DFT results

compound & space group & method & magnetization M [Bohr magnetons per atom] \\
\hline
KF2 & P4/mmm & DFT (PBE) & 0.0 \\
NbRhSb & P63mc & DFT (r2SCAN) & 0.0 \\
Pd5TlAs & P4/mmm & DFT (r2SCAN) & 0.0 \\
Pb3Bi2Te6 & R-3m & rev-vdW-DF2 & 0.0 \\